Simulation summary

compound  symmetry  functional  remark  result
Be5Hf  No. 191  DFT-PBEsol  -  cell volume V 59.88 Å³; number of formula units Z 1
CuAu-I ordered InGaAs2  No. 115  LAK  -  cell volume V 107.1 Å³; number of formula units Z 1
ilmenite-type ZnSnO3  R-3  rigid-ion Morse (force field)  -  cell volume V (hexagonal axes) 336.6 Å³; number of formula units Z 6
ZnIrF6  No. 163  SevenNet-0 (machine-learned potential)  -  cell volume V 208.7 Å³; number of formula units Z 2; volume per atom 13.04 Å³
LiNbO3-type FeInO3  -  r2SCAN+U  -  cell volume V (hexagonal axes, Z = 6) 340.2 Å³
Cs2SrSe2O8  No. 166  MS1  -  cell volume V (hexagonal axes, Z = 3) 728.2 Å³; volume per atom 18.67 Å³
Na4SrBr6  No. 63  r2SCAN+rVV10  -  cell volume V (Z = 4) 1204 Å³
Lu2PtO2  I4/mmm  DFT-PBEsol  -  cell volume V (Z = 2) 158.1 Å³; volume per atom 15.81 Å³
InGaV2O8  No. 2  DFT-PBEsol  -  cell volume V 248.6 Å³; number of formula units Z 2; volume per atom 10.36 Å³
AlBP2  No. 160  DFT-PBE  -  cell volume V (hexagonal axes, 12 atoms) 194.1 Å³
Sr2ZnP2  No. 59  hybrid DFT (HSE06)  -  cell volume V (Z = 2) 253.4 Å³
CeZrF7  P21  r2SCAN+rVV10  -  cell volume V 299.7 Å³; number of atoms in the cell 18
SrAs  No. 189  r2SCAN+rVV10  -  cell volume V 366.4 Å³; number of atoms in the cell 12
YBi5Sc2O12  No. 1  DFT-PBEsol  -  cell volume V 306.0 Å³; number of atoms in the cell 20; volume per atom 15.30 Å³
BaNi2V2O8  No. 148  DFT-PBE  -  cell volume V (hexagonal axes) 509.0 Å³; number of formula units Z 3
HfZrSnSe6  No. 148  rev-vdW-DF2  -  cell volume V (hexagonal axes) 1388 Å³; number of atoms in the cell 54
W3MoSe8  No. 25  PET-OMAD-S+D3(BJ) (machine-learned potential)  -  cell volume V 225.5 Å³; number of formula units Z 1; volume per atom 18.79 Å³
TaW2Mo  No. 44  DFT (r2SCAN)  -  cell volume V 130.1 Å³; number of atoms in the cell 8
trigonal silver dicyanamide (AgC2N3)  -  DFT-PBEsol  doubtful: two programs disagree under PBEsol  cell volume V (18 atoms) 261.3 Å³
Hf2ZrCo3  No. 123  DFT (r2SCAN)  -  cell volume V (Z = 1) 96.66 Å³
Cu2GaAlO4  No. 10  DFT (r2SCAN)  -  cell volume V 83.20 Å³; number of formula units Z 1
beta-YSF  -  SevenNet-0 (machine-learned potential)  -  cell volume V (Z = 4) 241.9 Å³; volume per atom 20.16 Å³
TiS2  No. 164  GFN1-xTB (tight binding)  doubtful: it relaxed to a cell whose proportions differ from the given one's by over 8%  cell volume V 51.94 Å³; number of formula units Z 1
Pd2InSn  No. 123  DFT-PBEsol  -  cell volume V 70.37 Å³; number of formula units Z 1